Simulation summary

Formula & Space group & System & Method & Remark & Result \\
\hline
tetragonal Bi1 Cd2 In1 & P4/mmm & - & r2SCAN meta-GGA & - & N(E) within ~0.4 eV of E$_F$ 0.441 states/eV per atom; highest phonon frequency at q = 0 for the cell used in the calculation 100.3 cm⁻¹ \\
orthorhombic Ga2 Sb1 Zr5 & Fmmm & neutral vacant Ga site, 32-site supercell & HSE06 hybrid DFT & - & N(E) within ~0.4 eV of E$_F$ 0.807 states/eV per atom \\
monoclinic Al1 Co3 Pd3 Pt1 & C2/c & - & HSE06 hybrid DFT & - & N(E) within ~0.4 eV of E$_F$ 0.289 states/eV per atom; spin polarisation near the Fermi level -21.81 %; maximum local spin moment 2.337 μ_B \\
cubic Al1 Cu1 & Pm-3m & - & MN15-L & - & N(E) within ~0.4 eV of E$_F$ 0.304 states/eV per atom \\
rhombohedral Al3 Hf2 W1 & R-3m & - & DFT-LDA & - & N(E) within ~0.4 eV of E$_F$ 0.648 states/eV per atom \\
Hf2Ti3C4 & C2/m & O substituting for C (next to 1 Hf and 5 Ti), 1 in 12 & r2SCAN meta-GGA & - & N(E) within ~0.4 eV of E$_F$ 0.301 states/eV per atom \\
tetragonal Cu1 Ge1 Zr1 & P4/nmm & - & r2SCAN+rVV10 & - & N(E) within ~0.4 eV of E$_F$ 0.369 states/eV per atom \\
CaTi2IrO8 & Cmmm & neutral Ir-on-Ti antisite, 24-atom cell & rev-vdW-DF2 & - & N(E) within ~0.4 eV of E$_F$ 0.416 states/eV per atom \\
Y2ScAu2 & P4/mbm & - & r2SCAN meta-GGA & - & N(E) within ~0.4 eV of E$_F$ 1.135 states/eV per atom \\
cubic Cr4 Ta1 W1 & F-43m & neutral vacant Cr site, 24-site supercell & r2SCAN meta-GGA & - & N(E) within ~0.4 eV of E$_F$ 0.978 states/eV per atom \\
rhombohedral Al3 V1 Zr2 & R-3m & neutral Al on the Zr site, 24-site supercell & DFT-LDA & - & N(E) within ~0.4 eV of E$_F$ 0.824 states/eV per atom \\
CaScZn4 & F-43m & - & WC & - & N(E) within ~0.4 eV of E$_F$ 0.574 states/eV per atom \\
tetragonal As3 Bi1 Hf4 Sc4 & I4mm & - & GGA-PBEsol & - & N(E) within ~0.4 eV of E$_F$ 0.772 states/eV per atom; mixing energy relative to ScHfBi and ScHfAs in the P4/nmm structure 30.74 meV per atom \\
tetragonal Al3 Fe2 Ru1 & P4/mmm & neutral Ru on the Al site (8-fold site), 24-site supercell & GGA-PBEsol & doubtful: it relaxed to a cell whose proportions differ from the given one's by over 8% & N(E) within ~0.4 eV of E$_F$ 1.005 states/eV per atom; spin polarisation near the Fermi level -20.23 %; net magnetic moment of the simulation cell (spin only) 4.714 μ_B; maximum local spin moment 0.680 μ_B \\
tetragonal Al3 B2 Ru4 & P4/mmm & substitutional Ge on the Al site (next to 2 Al, 4 B and 8 Ru), sublattice concentration 1/12 & GGA-PBEsol & - & N(E) within ~0.4 eV of E$_F$ 0.286 states/eV per atom \\
hexagonal Co3 Pt1 Sc2 & P6$_3$/mmc & neutral Co on the Pt site, 36-site supercell & r2SCAN meta-GGA & - & N(E) within ~0.4 eV of E$_F$ 0.715 states/eV per atom; spin polarisation near the Fermi level -38.15 %; net magnetic moment of the simulation cell (spin only) 21.33 μ_B; maximum local spin moment 1.554 μ_B \\